Computed values

Q: What does DD-r²SCANH give for a neutral Mo interstitial (Mo_i) in ordered W0.5Mo0.5Se2 [P-6m2, No. 187] (24-atom host supercell)?
A: The calculated gap between filled and empty levels is 0.000 eV.

Task: estimate the HSE06 result for a neutral Se interstitial (Se_i) in ZnHg6Se3Te4 [Cm, No. 8] (42-atom host supercell).
Answer: calculated gap between filled and empty levels 0.186 eV

Q: What does HSE06 give for Hg substituting for In (Hg_In) in ZrAuInTe3 [P-1, No. 2] (on 1 of 6 sublattice sites)?
A: The calculated gap between filled and empty levels is 0.000 eV.

Task: estimate the LDA result for Hg2Sb2O7 (mercury pyroantimonate) [Fd-3m, No. 227].
Answer: calculated gap between filled and empty levels 0.000 eV

Q: What does HSE06 give for a neutral Sc-site vacancy (V_Sc) (site 3 of 3) in ordered Sc0.625In0.375N [Amm2, No. 38] (32-atom host supercell)?
A: The calculated gap between filled and empty levels is 0.000 eV.

Task: estimate the B3PW91 result for Ru substituting for Nb (Ru_Nb) in monoclinic lanthanum niobate (12.5% Ru-doped).
Answer: calculated gap between filled and empty levels 2.333 eV, net spin moment of the cell 1 μB and largest spin moment on one atom 0.669 μB

Task: estimate the r²SCAN+rVV10 result for Ru substituting for Ge (site 2 of 2) in 4H-Ge [P63/mmc] (1 in 32).
Answer: calculated gap between filled and empty levels 0.000 eV

Q: What does PBEsol give for a neutral Sn-site vacancy (V_Sn) in Sn2Sr6O [P21/c, No. 14] (36-atom host supercell)?
A: The calculated gap between filled and empty levels is 0.000 eV.

Task: estimate the PBEsol result for neutral S on the P site (S_P) in CoPS (cobalt phosphosulfide) [Pmn21, No. 31] (24-atom host supercell).
Answer: calculated gap between filled and empty levels 0.000 eV

Task: estimate the DSH result for a neutral Cl vacancy in RbScGeCl6 [P312] (27-atom cell).
Answer: calculated gap between filled and empty levels 3.369 eV, net spin moment of the cell 1 μB and largest spin moment on one atom 0.327 μB

Q: What does TASK give for a neutral H interstitial (H_i) in Ga2InP3 [P3m1, No. 156] (36-atom host supercell)?
A: The calculated gap between filled and empty levels is 0.000 eV.

Task: estimate the HSE06+D3(BJ) result for Sb substituting for Se (Sb_Se) (site 7 of 8) in Sn2ZrHfSe8 [P3m1, No. 156] (on 1 of 32 sublattice sites) (remark: doubtful: the run may have ended in a false, metastable or unconverged electronic or spin state).
Answer: calculated gap between filled and empty levels 0.000 eV, net spin moment of the cell 0.000 μB and largest spin moment on one atom 0.000 μB